## monoclinic Sr2Te5Cl2 (P21/c, no. 14)
rev-vdW-DF2 results
volume of the conventional unit cell: 1112 Å³
number of formula units Z: 4
volume per atom: 30.89 Å³

## BaMgAg2V2O8 (P-3)
HSE results
cell volume V (14 atoms): 191.6 Å³

## NdYBI2Br6 (P1)
r²SCAN results
unit cell volume: 929.9 Å³
number of atoms in the cell: 22

## monoclinic Fe2AsTe3 (Pm, no. 6)
r²SCAN results
unit cell volume (Z = 1): 121.9 Å³

## fcc ruthenium metal
r²SCAN results
unit cell volume (4 atoms): 54.24 Å³

## BeCN2 (Pc)
r²SCAN results
cell volume V (Z = 2): 74.16 Å³
volume per atom: 9.270 Å³

## trigonal PdRbCsSi2 (P3m1, no. 156)
PET-OMat-S (machine-learned potential) results
conventional cell volume: 219.1 Å³
number of formula units Z: 1

## orthorhombic Fe2TiP2 (Pnma, no. 62)
r²SCAN results
conventional cell volume (Z = 4): 237.4 Å³